| Formula | Symmetry | Method | Result |
|---|---|---|---|
| SnRa2Rb4As4 | Cc, No. 9 | r2SCANh | unit-cell volume (Z = 4) 1698 Å³ |
| VYO4 | I41/amd, No. 141 | MACE-MPA-0 (machine-learned potential) | unit cell volume (24 atoms) 334.7 Å³ |